Computed values

cerussite (PbCO3) in Pnma was studied in RPBE, where its unit-cell volume (20 atoms) equals 306.0 Å³.
Bi2FeO5 in #1 was studied in r2SCAN+U+rVV10, where its unit-cell volume (Z = 8) equals 855.7 Å³.
LaZn2Ga in #194 was studied in DFT-r2SCAN, where its volume of the unit cell equals 166.8 Å³ and its number of formula units Z equals 2.
Within DFT-PBEsol, Cu3Au-type La3In is found to have a unit cell volume (4 atoms) of 122.4 Å³.
Within DFT-HSE06, Zr4PdAg in P4/mmm is found to have a unit cell volume (Z = 1) of 124.1 Å³.
Rb2Ti2O5 in C2/m was studied in DFT-r2SCAN, where its unit-cell volume (18 atoms) equals 298.8 Å³.
GaBO3 (gallium borate) in #15 was studied in DFT-PBE, where its volume of the conventional unit cell equals 335.2 Å³ and its number of atoms in the cell equals 40.
Within DFT-r2SCAN, MgTiF6 (magnesium hexafluorotitanate) in #12 is found to have a unit-cell volume of 227.2 Å³ and a number of formula units Z of 2.
CsAg3Te2 in #164 was studied in DFT-r2SCAN, where its unit-cell volume equals 179.0 Å³, its number of formula units Z equals 1 and its volume per atom equals 29.84 Å³.
Within DFT-HSE06, AuHg2BSe4 in #82 is found to have a unit cell volume of 381.1 Å³, a number of formula units Z of 2 and a volume per atom of 23.82 Å³.
Within DFT-r2SCAN, RbSb3O4I2 in #1 is found to have a unit-cell volume (10 atoms) of 274.0 Å³.
Within PET-OMAD-S (machine-learned potential), TiPd2Sb in #123 is found to have a volume of the conventional unit cell of 65.20 Å³ and a number of atoms in the cell of 4.
Within r2SCANh, RaSrTi2O6 in #123 is found to have a unit-cell volume (Z = 1) of 125.0 Å³.
Within DFT-HSE06, Ba2Lu2O5 in Pmma is found to have a volume of the unit cell of 311.4 Å³ and a number of atoms in the cell of 18.
Sc2SiSe in #63 was studied in DFT-r2SCAN, where its conventional cell volume equals 307.9 Å³, its number of formula units Z equals 4 and its volume per atom equals 19.24 Å³.
Within DFT-r2SCAN, Ti2Nb5Mo4 in #12 is found to have a unit cell volume (Z = 2) of 369.4 Å³.